MgZnYSi₂ (space group Pmmm) by HSE12 (remark: doubtful: the cell and its end members may not have kept one structure) -> Mg₂YSi₂–Zn₂YSi₂ mixing energy (P4/mmm endmembers as reference) -11.74 meV atom⁻¹